With r2SCAN + SOC, we obtain for holes in kesterite AZTS (remark: The undoped crystal's own electrons and holes change the coefficient by 10 μV/K or more up to 10¹⁸ per cm³ at 900 K, and the second set's often at heavier doping and lower temperature too. Those values hang on the gap, and on giving electrons and holes the same relaxation time. r2SCAN usually makes a gap too narrow. HSE06 gives these bands a gap of 1.63 eV) a (PF/τ)_max (300 K, abs(S) ≥ 100 μV/K) of 11 ×10¹⁰ W/(m K² s).
Calculations on C22H16N2O2 (#2) with r2SCAN+rVV10 yield an energy above the hull (EAH) of 142 meV per atom, an atomisation energy per atom of 5.42 eV/atom and a density of 1.54 g cm⁻³.